AgIn2MnTe4 in I-42m, #121, ε_biax = +3% in the (001) plane, all other strains zero by DFT (LDA) => net magnetic moment μ 0.54 μB/atom